[r2SCAN] Ti₅HfMg₃O₃N₆ (space group #107): surface energy of the lowest termination of the easiest face = 1.33 J/m², work function of the lowest termination of the easiest face = 2.22 eV